Computed values

compound & symmetry & method & result \\
\hline
hexagonal RbKNaSb (rubidium potassium sodium antimonide) & P6_3mc & DFT-LDA & volume of the conventional unit cell 289.8 Å³; number of formula units Z 2 \\
GeSn2Se2Te & Fmm2 & OFR2 & unit cell volume 633.2 Å³; number of formula units Z 4; volume per atom 26.39 Å³ \\